Simulation summary

When orthorhombic CdSbAs (space group I2$_1$2$_1$2$_1$) (temperature: 600, bands: hse06, carriers: holes, doping: 19) is calculated with r2SCAN's bands fitted to HSE06's (with spin-orbit coupling), the band gap of the bands used, in HSE06 with spin-orbit coupling is 0.46 eV.
We ran r2SCAN's bands fitted to HSE06's (with spin-orbit coupling) on monoclinic Cd$_2$BeTe$_3$ (cadmium beryllium telluride) (space group Cc) and found that its band gap of the bands used, in HSE06 with spin-orbit coupling is 1.97 eV.
We ran r2SCAN's bands fitted to HSE06's (with spin-orbit coupling) on In4S3 (space group Pnnm) (temperature: 600, bands: hse06, carriers: holes, doping: 19) and found that its band gap of the bands used, in HSE06 with spin-orbit coupling is 1.13 eV.